Simulation summary

Within PBEsol, MgCdO2 (space group P4/mmm) is found to have a unit-cell volume of 46.36 Å³ and a number of formula units Z of 1.

GaAlPAs (space group Pmm2) was studied in LDA, where its unit-cell volume equals 84.85 Å³ and its number of atoms in the cell equals 4.

Within r2SCAN+rVV10, sodium tellurate (Na2TeO4) (space group P2_1/c) is found to have a unit-cell volume of 725.8 Å³ and a number of atoms in the cell of 56.

LaSiTe3 (space group R-3) was studied in r2SCAN+rVV10, where its unit-cell volume (hexagonal axes, 30 atoms) equals 1079 Å³.

Ir3AlPb2I2 (space group Imm2) was studied in LDA, where its unit-cell volume equals 372.0 Å³ and its number of formula units Z equals 2.

Within PBEsol, GaPt2Mg (space group P4/mmm) is found to have a unit-cell volume of 59.13 Å³, a number of formula units Z of 1 and a volume per atom of 14.78 Å³.

RbLa2NaTe4 (space group P2/m) was studied in PBEsol, where its unit-cell volume equals 296.7 Å³ and its number of formula units Z equals 1.

ZnSrO (space group Cmcm) was studied in r2SCAN, where its unit-cell volume (12 atoms) equals 207.4 Å³.

AlGa2InSb4 (space group P3m1) was studied in PET-MAD-S 1.6 (machine-learned potential), where its unit-cell volume (8 atoms) equals 244.4 Å³ and its volume per atom equals 30.54 Å³.

Sn3Ag4Se8 (space group R-3m) was studied in r2SCAN, where its unit-cell volume (hexagonal axes) equals 1124 Å³ and its number of formula units Z equals 3.

ZnMgI4 (space group P2/m) was studied in LDA, where its unit-cell volume equals 179.7 Å³ and its number of atoms in the cell equals 6.

Pa3AsN4 (space group Cmcm) was studied in r2SCAN, where its unit-cell volume (32 atoms) equals 538.9 Å³.

AuNi6K4Si2 (space group R-3m) was studied in PBE, where its unit-cell volume (hexagonal axes) equals 771.4 Å³, its number of atoms in the cell equals 39 and its volume per atom equals 19.78 Å³.

Within r2SCAN+rVV10, Cs2LiInP2 (space group Ibam) is found to have a unit-cell volume (Z = 4) of 689.0 Å³.

Within r2SCAN, LiAlC2O6 (space group R-3) is found to have a unit-cell volume (hexagonal axes, 30 atoms) of 260.1 Å³.

Within r2SCAN, AlZn2CuS4 (space group Pmn2_1) is found to have a unit-cell volume of 303.8 Å³ and a number of atoms in the cell of 16.

Sn2GaAuO6 (space group R3) was studied in PBEsol, where its unit-cell volume (hexagonal axes) equals 359.0 Å³ and its number of atoms in the cell equals 30.

Cu3S2 (space group R3m) was studied in PBEsol, where its unit-cell volume (hexagonal axes) equals 227.2 Å³ and its number of formula units Z equals 3.

Within PBE, Mo2C (space group Pbcn) is found to have a unit-cell volume (12 atoms) of 149.9 Å³.

Within r2SCAN, Cu13Al2SnS16 (space group Cm) is found to have a unit-cell volume of 1137 Å³, a number of formula units Z of 2 and a volume per atom of 17.76 Å³.

CuIrSc2 (space group Fm-3m) was studied in LDA, where its unit-cell volume (Z = 4) equals 253.1 Å³.

Within r2SCAN+rVV10, CuLaTe2 (space group Pnma) is found to have a unit-cell volume (Z = 4) of 447.5 Å³.

AlAg2Ti (space group Fm-3m) was studied in TM, where its unit-cell volume (16 atoms) equals 259.7 Å³.

ZrAg2Cs2Te4 (space group C222) was studied in r2SCAN+rVV10, where its unit-cell volume equals 651.4 Å³ and its number of formula units Z equals 2.

AlTi3C (space group Pm-3m) was studied in r2SCAN, where its unit-cell volume (5 atoms) equals 72.36 Å³.

AlBe2CuTe4 (space group P-42m) was studied in r2SCAN+rVV10, where its unit-cell volume equals 197.6 Å³ and its number of atoms in the cell equals 8.

Within PBE, lacunar spinel Nb4GaS8 is found to have a unit-cell volume of 1020 Å³, a number of formula units Z of 4 and a volume per atom of 19.62 Å³.

Within PBE+D3, orthorhombic iridium monosilicide is found to have a unit-cell volume (8 atoms) of 111.7 Å³ and a volume per atom of 13.96 Å³.

Within PBEsol, CdBaAsF (space group P4/nmm) is found to have a unit-cell volume of 180.4 Å³ and a number of formula units Z of 2.

IrCoNi4Al6 (space group I4mm) was studied in HSEsol, where its unit-cell volume equals 281.3 Å³ and its number of atoms in the cell equals 24.

Within MACE-MPA-0+D3(BJ) (machine-learned potential), LAO (LaAlO3) (space group P2_1/m) is found to have a unit-cell volume (Z = 2) of 140.5 Å³.

GaSb3SeTe5 (space group Pm) was studied in LDA, where its unit-cell volume equals 287.3 Å³ and its number of formula units Z equals 1.